Calculated properties

compound, space group, case, method, remark, result
Tb3CuSiSe7, P63, "Cu on Si's site, in the growth that favours it most", r2SCAN with HSE06 band edges, -, formation energy with Fermi level at valence band top (charge -2) 3.14 eV; formation energy with Fermi level at valence band top (charge -3) 4.48 eV
Zn4SeS3, R3m, -, r2SCAN meta-GGA, -, strongest Raman line 265 cm-1; strongest Raman line percent of area 29; strongest Raman line efficiency 18 ×10⁻⁹ per cm per sr; total Raman efficiency 61 ×10⁻⁹ per cm per sr; mean electronic permittivity 5.67
hexagonal CsV3O6(SeO3)2, No. 173, -, r2SCAN meta-GGA, -, vibrational free energy (50 K) 73 meV/atom; vibrational free energy (100 K) 71 meV/atom; vibrational free energy (200 K) 61 meV/atom; vibrational free energy (298 K) 43 meV/atom; vibrational free energy (600 K) -44 meV/atom; vibrational free energy (1000 K) -214 meV/atom
cubic Ta6GaSb, No. 200, Sb-121 Mossbauer data, r2SCAN meta-GGA, -, isomer shift against InSb (Sb) 3.70 mm/s; quadrupole coupling (Sb) 0.00 mm/s
tetragonal MgAg2SiS4, No. 121, pressure: 1 GPa, DFT (PBEsol), -, lowest optical phonon at the zone centre (negative if imaginary) 47.09 cm⁻¹; mean electronic relative permittivity 6.123; long-wavelength refractive index (mean over directions) 2.474; birefringence (extraordinary less ordinary index) 0.141
orthorhombic Mg2Cu, No. 70, -, r2SCAN meta-GGA, -, "electrons per atom (filled shells, Cu 3d) 9.8; band centre from the Fermi level (filled shells, Cu 3d) -3.39 eV"
orthorhombic Ra3SrS4, No. 65, -, PET-MAD-S 1.6 (machine-learned potential), -, volume 34 Å³/atom
tetragonal lead diselenide, No. 140, p-type transport, r2SCAN + SOC, "The undoped crystal's own electrons and holes change the coefficient by 10 μV/K or more up to 10²⁰ per cm³ at 300 K, up to 10²⁰ at 600 K and up to 10²⁰ at 900 K, and the second set's often at heavier doping and lower temperature too. Those values, of which some even have their sign reversed, hang on the overlap, and on giving electrons and holes the same relaxation time. r2SCAN can close a real gap. HSE06 gives these bands no gap", Seebeck coefficient at 600 K (doping 1e+18 per cm³) -23 μV/K; Seebeck coefficient at 600 K (doping 1e+19 per cm³) -15 μV/K; Seebeck coefficient at 600 K (doping 1e+20 per cm³) 65 μV/K; Seebeck coefficient at 600 K (doping 1e+21 per cm³) 55 μV/K
LaIrAl4, Pmma, -, r2SCAN meta-GGA, -, absorption of a small sphere in water (400 to 700 nm) 12 μm²/μm³; absorption of a small sphere in water (700 to 1350 nm) 2.8 μm²/μm³
cubic ordered Cd0.75Hg0.25O, No. 221, -, TASK, -, calculated band gap 0.0 eV
tetragonal Sc4HfPt5, No. 123, -, r2SCAN meta-GGA, "metallic, and in good metals electrons carry most of the heat", bulk over shear modulus 3.41; longitudinal sound speed 4.05 km/s; transverse sound speed 1.86 km/s; mean sound speed 2.10 km/s; Debye temperature 238 K; minimum lattice thermal conductivity 0.63 W/(m K)
rhombohedral V2Os3Si2, No. 160, -, r2SCAN meta-GGA, -, volume 14 Å³/atom
monoclinic Cs2TaClF6, No. 12, -, r2SCAN meta-GGA, -, volume 23 Å³/atom
tetragonal GaMoO4, No. 109, -, r2SCAN+U, -, gain of a spin spiral over the lowest collinear order 0.0 meV per magnetic atom; share of a twist's cost that competing couplings take away 60 %; angle from collinear of the spiral's nearest spins that turn 0.00 °; twist of the spin spiral 0 ° per nm
RhNiCu2, C2/m, "(010) surface, 3.8 Å film", BLYP, doubtful: it includes the strain energy of another functional's geometry, surface energy 1.6 J/m2
cubic ordered Hg0.25Cd0.75S, No. 215, V_{Hg} center, r2SCAN+rVV10 with HSE06 band edges, further charges may be stable, unpaired electrons (charge +4) 0.00; unpaired electrons (charge +2) 0.00; unpaired electrons (charge -1) 1; unpaired electrons (charge -2) 0.00